DFT results

With PBEsol+SOC, we obtain for shandite Rh3Tl2S2 an electron phonon coupling lambda of 0.76, a three lowest branches share of lambda of 19 %, a superconducting temperature of 4.3 K, a superconducting temperature anisotropic of 4.9 K, a superconducting temperature by McMillan's formula of 4.7 K and a superconducting temperature by Allen and Dynes formula of 4.9 K.